Computed values

Compound	Symmetry	Functional	Result
K2UW2O10 (potassium uranium tungsten oxide)	Pnma	r2SCAN meta-GGA	cell volume (Z = 4) 933.0 Å³
Pt4AlGa3Ge4	P-43m	HSE06 hybrid DFT	cell volume 211.2 Å³; number of atoms in the cell 12; volume per atom 17.60 Å³
Y2AgGa intermetallic	Amm2	r2SCAN meta-GGA	cell volume 193.7 Å³; number of atoms in the cell 8
Co4Pd2Ni intermetallic	R3m	MACE-MPA-0 (machine-learned potential)	cell volume (hexagonal axes, Z = 3) 260.5 Å³; volume per atom 12.41 Å³
PtCu4Zn5	P4/mmm	r2SCAN meta-GGA	cell volume 127.8 Å³; number of atoms in the cell 10; volume per atom 12.78 Å³
Os2MnCa4LiO12	P2_1/c	r2SCAN+U	cell volume (40 atoms) 452.4 Å³
LiScAuAl intermetallic	F-43m	DFT (PBEsol)	cell volume (16 atoms) 257.9 Å³; volume per atom 16.12 Å³
ScTiAl	P63/mmc	r2SCAN meta-GGA	cell volume (6 atoms) 113.6 Å³; volume per atom 18.94 Å³
CdSnTe2 (cadmium tin telluride)	R-3m	r2SCAN meta-GGA	cell volume (hexagonal axes, Z = 3) 361.8 Å³
YTiAl4	F-43m	r2SCAN meta-GGA	cell volume (Z = 4) 433.2 Å³; volume per atom 18.05 Å³
CsCd4P3 (cesium cadmium phosphide)	P4/mmm	DFT (PBEsol)	cell volume (Z = 1) 201.8 Å³
WGeSi	P4/mmm	DFT (PBEsol)	cell volume 85.02 Å³; number of formula units Z 2
rock salt EuS	Fm-3m	r2SCAN+rVV10	cell volume 198.6 Å³; number of formula units Z 4
RhPt2 intermetallic	I4/mmm	r2SCAN meta-GGA	cell volume (Z = 2) 89.58 Å³
MgBeSnPbP2As2	P1	HSE06 hybrid DFT	cell volume (Z = 1) 191.3 Å³
PdSe2Br6	P-1	r2SCAN+D3(BJ)	cell volume (Z = 1) 276.3 Å³
Sr11Al4Sn3 intermetallic	Fm-3m	r2SCAN meta-GGA	cell volume (144 atoms) 5269 Å³
CeCu2Si2 (cerium copper silicide)	I4/mmm	PBE+D3	cell volume (10 atoms) 157.3 Å³
ZnCd2Al2Te6 (zinc cadmium aluminum telluride)	P1	DFT (PBEsol)	cell volume 350.9 Å³; number of formula units Z 1
PbEuO2H2Br2	Cm	r2SCAN meta-GGA	cell volume 306.9 Å³; number of atoms in the cell 16
MgY2Au intermetallic	P4/mmm	LAK	cell volume (4 atoms) 103.2 Å³; volume per atom 25.81 Å³
antifluorite Rb2Se	Fm-3m	PET-MAD-S 1.6+D3(BJ) (machine-learned potential)	cell volume 505.7 Å³; number of atoms in the cell 12; volume per atom 42.14 Å³
IrTe2 (iridium telluride)	C2/m	r2SCAN meta-GGA	cell volume (18 atoms) 436.7 Å³; volume per atom 24.26 Å³
AuKCsTeCl	Cmc2_1	r2SCAN meta-GGA	cell volume 715.8 Å³; number of formula units Z 4
LiFe2AgO6 (lithium iron silver oxide)	R32	PET-OMat-S (machine-learned potential)	cell volume (hexagonal axes) 314.9 Å³; number of formula units Z 3; volume per atom 10.50 Å³
CrFe8Li16B7O32	P1	r2SCAN+U	cell volume 615.0 Å³; number of atoms in the cell 64
Pr(OH)3	P63/m	r2SCAN meta-GGA	cell volume 137.8 Å³; number of formula units Z 2
Sr4BiNTe	P4/nmm	r2SCAN+rVV10	cell volume 441.8 Å³; number of formula units Z 2
Zr4IrGa	P4/mcc	r2SCAN meta-GGA	cell volume (Z = 2) 246.0 Å³; volume per atom 20.50 Å³
alpha-PtZr	-	SCAN	cell volume (8 atoms) 151.1 Å³
Ga2Cu2Se3S	C2	r2SCAN+rVV10	cell volume (16 atoms) 331.0 Å³; volume per atom 20.69 Å³
Ag2InAlTe4 (silver indium aluminum telluride)	I-4	revTPSS	cell volume (16 atoms) 513.0 Å³; volume per atom 32.06 Å³